First-principles data

| compound | space group | functional | result |
|---|---|---|---|
| NdCu2GeP | I4mm | PET-OMat-S (machine-learned potential) | unit cell volume 168.5 Å³; number of atoms in the cell 10 |
| Sr4ZnFeN4 | C2/m | r2SCAN meta-GGA | unit cell volume 1614 Å³; number of atoms in the cell 80; volume per atom 20.18 Å³ |
| YB | Cmcm | MACE-MPA-0 (machine-learned potential) | volume of the conventional unit cell (8 atoms) 148.9 Å³ |
| Li7Pt2 | P-31m | r2SCAN meta-GGA | unit cell volume (9 atoms) 139.0 Å³ |
| PtB | I4/mmm | BLYP | unit-cell volume (8 atoms) 115.6 Å³ |
| palmierite-type Sr3V2O8 | - | HSE06 hybrid DFT | cell volume (hexagonal axes, Z = 3) 553.1 Å³ |
| Ta7Co | I4/mmm | r2SCAN meta-GGA | cell volume V (16 atoms) 274.2 Å³; volume per atom 17.14 Å³ |
| BaZn3Al4 | P4/mmm | r2SCAN meta-GGA | volume of the conventional unit cell 161.5 Å³; number of atoms in the cell 8 |
| Mo6CoCu | Pm-3 | MACE-MPA-0 (machine-learned potential) | cell volume V (Z = 1) 119.4 Å³ |
| In7PBi4Sb2 | R3m | DFT (PBEsol) | conventional cell volume (hexagonal axes, Z = 3) 1473 Å³ |
| In2GaSb3 | Imm2 | PBE+D3 | conventional cell volume 405.5 Å³; number of formula units Z 2 |
| PoO2 | Fm-3m | r2SCAN meta-GGA | unit-cell volume 162.1 Å³; number of atoms in the cell 12 |
| Mg2HfSn3I14 | P1 | HSE06 hybrid DFT | unit cell volume 909.2 Å³; number of formula units Z 1; volume per atom 45.46 Å³ |
| 2H-AlP | - | PBE+D3(BJ) | volume of the conventional unit cell 81.10 Å³; number of formula units Z 2 |
| tetragonal SrHfO3 | I4/mcm | optB88-vdW | unit-cell volume (20 atoms) 274.3 Å³ |
| GaIn3As2PSb | Cm | DFT-LDA | unit-cell volume 426.8 Å³; number of formula units Z 2 |
| HfPd8 | I4/mmm | MACE-MPA-0 (machine-learned potential) | unit cell volume (Z = 2) 285.9 Å³ |
| LiNbO3-type ZnSnO3 | R3c | DFT (PBE) | unit cell volume (hexagonal axes) 358.5 Å³; number of formula units Z 6 |
| Y5P4Sb | R-3m | DFT (PBEsol) | unit cell volume (hexagonal axes, 30 atoms) 695.0 Å³ |
| Ba2ZnPAs | P2_1/m | PET-OMAD-S (machine-learned potential) | unit cell volume 304.3 Å³; number of atoms in the cell 10 |
| L21 ZrPd2Al | - | HSE06 hybrid DFT | unit-cell volume 264.4 Å³; number of atoms in the cell 16 |
| MgZnCl4 | P-4m2 | DFT-LDA | unit cell volume (6 atoms) 132.0 Å³; volume per atom 22.00 Å³ |
| RhPtAl2 | P4/mmm | MACE-MPA-0 (machine-learned potential) | conventional cell volume (4 atoms) 56.34 Å³; volume per atom 14.09 Å³ |
| SrEuAl8 | Cmmm | DFT (PBE) | conventional cell volume 435.1 Å³; number of formula units Z 2 |